With r2SCAN meta-GGA, we obtain for tetragonal CrPd9Ga2 [P4/mmm] a states at the Fermi level of 0.79 per eV per atom.
Calculations on orthorhombic Ni2InSn [Pmmn] with r2SCAN meta-GGA yield a states at the Fermi level of 0.48 per eV per atom.
With r2SCAN meta-GGA, we obtain for orthorhombic Ba8Si6Bi [Pbcn] a states at the Fermi level of 0.093 per eV per atom.
Calculations on cubic Y4Sb3 [I-43d] with r²SCAN+rVV10 yield a states at the Fermi level of 0.62 per eV per atom.